- InSn(BF4)F2 in C2: hybrid DFT (HSE06) calculated band-gap energy 3.7 eV
- CdO3Sn2 in Pmn21, with the lattice vectors of Sn2MgO3: HSE06+D3(BJ) calculated smallest valence-to-conduction band gap at the same k-point 1.339 eV
- Se4Ti2V in C2/m: r2SCAN shifted to the HSE06 gap n(0) 4.11, electronic dielectric constant 16.9, n(589 nm) 3.49, long-wavelength birefringence 0.880, birefringence value (Δn) at λ = 589 nm 1.600, photon energy hν at the 1 per micron onset of direct absorption 1.15 eV
- IrPtRuTa in Pmmm: DFT (r2SCAN) bulk elastic modulus 319 GPa
- perovskite barium hafnium sulfide, holes in the valence band: r2SCAN with spin–orbit coupling thermoelectric power at 900 K and a carrier density of 1e+18 cm⁻³ 802 μV/K, thermoelectric power at 900 K and a carrier density of 1e+19 cm⁻³ 608 μV/K, thermoelectric power at 900 K and a carrier density of 1e+20 cm⁻³ 410 μV/K, thermoelectric power at 900 K and a carrier density of 1e+21 cm⁻³ 219 μV/K
- Ni7PdSi8 in P-1: DFT (r2SCAN) elastic shear modulus 84.3 GPa, Young modulus 219 GPa, Poisson's ratio (μ) 0.30, ρ 6.27 g/cm³, K 178 GPa, universal anisotropy factor AU 1.8
- amorphous Si0.5Ba0.25P0.25O1.88: r2SCAN+rVV10 (remark: a learned potential made the glass) electronic dielectric constant 2.48, static relative permittivity 7.30
- selenium monosulfide in P1: r2SCAN and r2SCAN+rVV10 static dielectric constant κ 8
- R-3m TlSbTe2(11-20)/P42/mnm SnO2(100) heterointerface: r2SCAN+rVV10 with HSE06 band edges valence band lineup (TlSbTe2 measured from SnO2) 3.15 eV, conduction band lineup (TlSbTe2 measured from SnO2) 0.406 eV
- amorphous Hf0.57La0.32Al0.11O1.78: r2SCAN with HSE06's shift (remark: a learned potential made the glass) calculated Tauc bandgap Eg 5.49 eV, n at 633 nm 2.039
- Cl6HfMg in P-31c: r2SCAN+rVV10 calculated monolayer bandgap Eg 4.72 eV, calculated monolayer direct band gap 4.74 eV, calculated monolayer bandgap with SOC 4.61 eV
- C2GaSbTi4 in P-6m2: DFT (r2SCAN) density of states at the Fermi level with spin-orbit coupling 0.37 per eV per atom
- Cu3O4 in P21/c, double counting: following, bands: r2scan, kelvin: 600: r2SCAN+DMFT at 600 K percentage of magnetic-ion-derived states at the poorer edge of the DMFT gap Eg, reported as 0 if Eg is zero or set by a wide band 0.00 %
- Pb2CdSn3S6 in C2/m: DFT (PBEsol) lowest Γ-point phonon frequency excluding acoustic modes (imaginary reported as negative) 15.82 cm⁻¹
- CsCu2F7Tl2 in Immm: r2SCAN shifted to the HSE06 gap photon energy hν at the 1 per micron onset of direct absorption 3.68 eV, calculated onset energy in excess of the band gap Eg 0.06 eV, photon energy hν at the 10 per micron onset of direct absorption 4.50 eV, direct-transition absorption coefficient α(589 nm) 0.00 per μm, limiting efficiency of a 0.5-micrometre-thick solar cell based on the direct absorption spectrum 0.6 %
- Ba2CuIn7 in P-4m2: DFT (r2SCAN) In 5p electron count per atom (filled states) 2.3, EF-referenced center of mass of the occupied In 5p partial DOS -2.72 eV